RPA@r2SCAN gives cubic PdNi4Ag (space group F-43m) (remark: doubtful: a missing or small moment may come from starting with too little spin, or none) a formation energy of 0.10 eV/atom.

DFT (r2SCAN) gives tetragonal Mg2Co2Ga (space group P4/mbm) a bulk modulus K of 94 GPa.